Simulation summary

r²SCAN+rVV10 gives AuI3 (space group P-1) an effective mass of electrons of 0.51 m_0. PBEsol predicts that 21R-SiC (2 GPa) has an effective mass of electrons of 0.50 m_0. In experiments on SiC (6H, P63mc) at ambient pressure, the electron mass is 0.61 m_e.